First-principles data

Sn2Sb2Te5 (P-3m1) | r2SCAN+rVV10 | linear pressure coefficient of E_g -146 meV/GPa | computed volume deformation potential of the band gap a_V 4.99 eV | computed volume deformation potential of the minimum direct band gap 4.49 eV | B 34.2 GPa
Ba2SiTe4 (P2_1/m), (10-1) slab, outermost layer Ba, subsurface Te | r2SCAN+rVV10 | surface formation energy 0.30 J m⁻²
AgNiTe (F-43m) | DFT-r2SCAN | E_form -0.02 eV per atom
ErCuS2 (Pnma), Zr incorporated on the Er sublattice | r2SCAN with HSE06 band edges (remark: further charges may be stable; 4f levels left out) | (0/+1) thermodynamic transition level above the valence band edge 1.81 eV | donor ionization energy (0/+1) 0.85 eV
Ti2NbC2 (C2/c) | DFT-r2SCAN | real relative permittivity (n² − k²) at 633 nm 2.6 | imaginary permittivity ε″ at 633 nm 18
amorphous La20Al20O60 (at.%), C incorporated on the Al site, site-averaged | DFT-HSE06 (remark: this method failed its lab check; a learned potential made the glass) | (0/+1) thermodynamic transition level above the valence band edge 4.58 eV | donor ionization energy (0/+1) 0.69 eV | acceptor ionization energy (-1/0) 3.28 eV | (-1/0) thermodynamic transition level below the conduction band edge 1.98 eV | (-1/+1) thermodynamic transition level above the valence band edge 3.93 eV | (-1/+1) thermodynamic transition level below the conduction band edge 1.33 eV
Sc4SbGaN2 (P-6m2) | optB86b-vdW | cell volume per atom 16.2 Å³ per atom
ZrCrP (Pnma) | DFT-r2SCAN | shear elastic modulus 108 GPa | tensile modulus 261 GPa | Poisson's ratio (μ) 0.21 | calculated density 6.27 g/cm^3 | B 147 GPa | universal anisotropy index A^U 0.13